Simulation summary

crystal, symmetry, theory, result
Rb1 S1 Se1 Y1, No. 186, r2SCAN+rVV10, basal-plane hole effective mass 0.67 m0
K2 O7 Te1 U1, No. 14, r²SCAN, hole effective mass at 11° from the c* axis 4.2 m0; effective hole mass parallel to b 9.0 m0; hole effective mass at 11° from the a axis 16 m0
K1 O6 Sb1 U1, No. 46, r²SCAN, hole eff. mass (c direction) 1.6 m0; a-axis hole effective mass 2.7 m0; effective hole mass parallel to b 4.6 m0
aluminum niobate, No. 12, r²SCAN, effective hole mass parallel to b 5.5 m0; hole effective mass at 2° from the a axis 6.6 m0
K₄P₂S₆·4H₂O, No. 14, r²SCAN, effective hole mass parallel to b 2.9 m0; hole effective mass mh* at 7° from the (100) normal 3.2 m0
Bi2 Cr1 Na3 Se6, No. 12, r2SCAN+rVV10, hole effective mass at 2° from the a axis 0.66 m0; effective hole mass parallel to b 0.98 m0; hole effective mass at 2° from the c* axis 2.5 m0
F13 Rb2, No. 2, r²SCAN, effective hole mass parallel to b 2.8 m0
Be1 K2 S4 Sn1, No. 82, r2SCAN+rVV10, basal-plane hole effective mass 1.3 m0; hole eff. mass (c direction) 0.59 m0
Ag1 Pu1 Rb1 S3, No. 63, r2SCAN+rVV10, hole eff. mass (c direction) 0.70 m0; a-axis hole effective mass 3.7 m0
RbTlPtF6, P312, r²SCAN, basal-plane hole effective mass 13 m0; hole eff. mass (c direction) 11 m0
Cd1 Cl6 Cs1 Cu1, No. 149, r2SCAN+rVV10, basal-plane hole effective mass 7.1 m0
Na1 Nb1 Rb2 Te4, No. 121, r2SCAN+rVV10, basal-plane hole effective mass 0.59 m0; hole eff. mass (c direction) 1.8 m0